Calculated properties

MgPd9Zn2 (P4/mmm) by DFT-r2SCAN → principal component of the electric field gradient at the magnesium site 0.04 ×10²¹ V/m², principal component of the electric field gradient at the zinc site -0.11 ×10²¹ V/m², Zn quadrupolar asymmetry parameter η_Q 0.00, magnitude of e²qQ/h at the Zn site 0.316 MHz, highest Zn NQR frequency 0.095 MHz
C8H20AgBiI5N (P-1) by r²SCAN+rVV10 → principal component of the electric field gradient at the silver site -1.86 ×10²¹ V/m², Ag quadrupolar asymmetry parameter η_Q 1, principal component of the electric field gradient at the bismuth site -16.6 ×10²¹ V/m², Bi quadrupolar asymmetry parameter η_Q 0.09, magnitude of e²qQ/h at the Bi site 169 MHz, highest Bi NQR frequency 28.2 MHz
cubic spinel CuRh2O4 by r²SCAN+U → principal component of the electric field gradient at the copper site 0.00 ×10²¹ V/m², principal component of the electric field gradient at the rhodium site -2.01 ×10²¹ V/m², Rh quadrupolar asymmetry parameter η_Q 0.00, principal component of the electric field gradient at the oxygen site -0.61 ×10²¹ V/m², O quadrupolar asymmetry parameter η_Q 0.00, magnitude of e²qQ/h at the O site 0.378 MHz
BiGaTi2S6 (P21/m) by DFT-r2SCAN → principal component of the electric field gradient at the bismuth site 21.4 ×10²¹ V/m², Bi quadrupolar asymmetry parameter η_Q 0.89, magnitude of e²qQ/h at the Bi site 218 MHz, highest Bi NQR frequency 33.9 MHz, principal component of the electric field gradient at the gallium site 2.94 ×10²¹ V/m², Ga quadrupolar asymmetry parameter η_Q 0.45
ZrTi4Te8 (R-3m) by r²SCAN+rVV10 → principal component of the electric field gradient at the zirconium site 2.73 ×10²¹ V/m², Zr quadrupolar asymmetry parameter η_Q 0.00, magnitude of e²qQ/h at the Zr site 11.6 MHz, highest Zr NQR frequency 3.49 MHz
Ag3InTiTe4 (P-43m) by r²SCAN+rVV10 → principal component of the electric field gradient at the silver site -2.69 ×10²¹ V/m², Ag quadrupolar asymmetry parameter η_Q 0.00, principal component of the electric field gradient at the indium site 0.00 ×10²¹ V/m², principal component of the electric field gradient at the titanium site 0.00 ×10²¹ V/m², principal component of the electric field gradient at the tellurium site -1.51 ×10²¹ V/m², Te quadrupolar asymmetry parameter η_Q 0.00
Ni3Ga2Al (P-3m1) by DFT-r2SCAN → principal component of the electric field gradient at the gallium site 0.36 ×10²¹ V/m², Ga quadrupolar asymmetry parameter η_Q 0.00, magnitude of e²qQ/h at the Ga site 1.49 MHz, highest Ga NQR frequency 0.743 MHz, principal component of the electric field gradient at the aluminum site -0.17 ×10²¹ V/m², Al quadrupolar asymmetry parameter η_Q 0.00
CaLa5Te6 (C2/m) by r²SCAN+rVV10 → principal component of the electric field gradient at the calcium site -0.04 ×10²¹ V/m²